| crystal | space group | system | method | result |
|---|---|---|---|---|
| Cl2GdH | P6_3/mmc | - | r²SCAN+rVV10 | energy cost of exfoliation per unit area (ΔE_exf) 12.9 meV Å⁻²; per-atom exfoliation energy 40 meV per atom; monolayer E_vac − E_VBM 7.69 eV; monolayer electron affinity 3.75 eV |
| CaLi2Si | Pmmn | - | r2SCAN | NN Li–Li separation 2.57 angstrom; dNN(Li–Si) 2.66 angstrom; dNN(Ca–Si) 3.09 angstrom |
| Ge2RuTa2 | P4/mbm | using the Hf2RuGe2 cell parameters | r2SCAN | mean nearest-neighbour (NN) spacing 2.584 angstrom; mean Ta-site bond distance (CN = 15) 3.072 angstrom |
| HfNbS6Sn | P-31m | - | r²SCAN+D3(BJ) | average DOS within approximately ±0.4 eV of the Fermi level 0.357 states/eV per atom; relative energy vs. P312 ordering 7.512 meV per atom |
| La5Sb6Sr | C2/m | - | r²SCAN+rVV10 | plasma energy 2.33 eV; Fermi velocity vF (rms) 4.15 ×10⁵ m/s; product of electrical resistivity ρ and carrier mean free path λ 41.4 ×10⁻¹⁶ Ω m²; smallest principal plasma frequency 2.29 eV; plasma frequency along the direction where it is highest 2.37 eV; figure of merit ρλ along the optimal transport axis 39.7 ×10⁻¹⁶ Ω m² |
| NaP2S6V | Fdd2 | - | r2SCAN | number of electrons in occupied 3d states per V atom 3.6; VBM-referenced center of mass of the occupied V 3d partial DOS -1.68 eV; number of electrons in occupied 3p states per P atom 2.9; number of electrons in occupied 3p states per S atom 4.6; VBM-referenced center of mass of the occupied S 3p partial DOS -2.92 eV |
| CdCuO4Sn | Imma | - | r2SCAN | magnitude of ms(Cu) with SOC 0.67 Bohr magnetons |
| Al2AsCuSe2 | I-4m2 | - | r2SCAN | 11 component of the elastic stiffness tensor in Voigt notation 132 GPa; 12 component of the elastic stiffness tensor in Voigt notation 32.7 GPa; 13 component of the elastic stiffness tensor in Voigt notation 57.0 GPa; 33 component of the elastic stiffness tensor in Voigt notation 101 GPa; 44 component of the elastic stiffness tensor in Voigt notation 44.4 GPa; 66 component of the elastic stiffness tensor in Voigt notation 22.1 GPa |